| Formula | Symmetry | Method | Electrical resistivity along the a axis at 300 K [μΩ cm] | Electrical resistivity along the c axis at 300 K [μΩ cm] |
|---|---|---|---|---|
| SrAuIn3 | I4mm | DFT (r2SCAN) | 15 | 17 |
| tetragonal Ta2Se | P4/nmm | PBEsol with spin–orbit coupling | 120 | 190 |